First-principles data

[r2SCAN+rVV10] TiAl(110) (P4/mmm)/BaSrTi₂O₆(110) (I4mm) [perovskite (100)] stack: shortest distance across = 1.99 Å, interface dipole = 0.0628 eV
[HSE06] IrZnSr₂O₆ in P1̄: calculated least direct gap = 2.04 eV
[r²SCAN] PdIrF6 in P-31c: energy above hull = 5 meV/atom, cohesive energy = 3.64 eV/atom, density = 6.63 g/cm³, formation energy with spin-orbit coupling = -1.607 eV/atom
[r2SCAN+rVV10 with HSE06 band edges] Cd₂HgTe₃ in Cmc2₁, point defect Te_Cd, in the growth that favours it most: formation energy with Fermi level at valence band top (charge +2) = 0.91 eV, formation energy with Fermi level at valence band top (charge +1) = 1.03 eV, formation energy with Fermi level at valence band top (charge 0) = 1.23 eV, formation energy with Fermi level at valence band top (charge -1) = 2.37 eV, formation energy with Fermi level at valence band top (charge -2) = 3.26 eV
[r2SCAN+U] Mn₂Sr₃O₈ in R3̄m: volume = 13.7 Å³/atom
[r²SCAN] Ni₁₂Mn₃Zr in P4/mmm: resistivity times mean free path along worst axis = 32.8 ×10⁻¹⁶ Ω m², spin polarisation of current = 26 %
[PBEsol] MgPdGa in I4mm (remark: without LO-TO splitting): highest zone-center phonon = 295 cm-1
[r2SCAN+rVV10] Al₂CuAgO₄ in R3̄m, (101̄7)-oriented surface: surface energy = 1.48 J/m2
[r2SCAN+rVV10] C₂₂H₁₈N₄O₂S₂ in P1̄: mean Bader basin volume (C) = 10.1 Å³, mean Bader basin volume (H) = 5.6 Å³, mean Bader basin volume (O) = 17.9 Å³, mean Bader basin volume (N) = 13.0 Å³, mean Bader basin volume (S) = 31.4 Å³
[r2SCAN+U] K₄NpO₁₀S₂Cl in P2/c: magnetic moment = 0.11 μB/atom
[r2SCAN+rVV10] C₁₀H₁₄N₈O₄S₂ in P2₁/c: nearest neighbours (H–N) = 1.02 Å, nearest neighbours (H–O) = 1.05 Å, nearest neighbours (C–H) = 1.09 Å, nearest neighbours (C–O) = 1.22 Å, nearest neighbours (C–N) = 1.31 Å, nearest neighbours (C–S) = 1.74 Å
[r2SCAN and r2SCAN+rVV10] HfAg₂BaS₄ in I222: largest Pockels coefficient = 4.94 pm/V, largest n3r = 74.5 pm/V, largest n3r over the permittivity along the field = 5.94 pm/V